First-principles data

Task: estimate the r²SCAN+rVV10 result for C₇H₇CoNO₆ in No. 15.
Answer: m*$_{e}$ (∥ layers) 4.6 m0, density of states effective mass for electrons 5.2 m0, 300 K effective density of conduction-band states N$_{C}$ 2.9e+20 cm⁻³, energy separation to the next conduction band of the same spin 0.01 eV, valence band DOS mass 23 m0 and effective density of states at the valence band edge at 300 K 2.8e+21 cm⁻³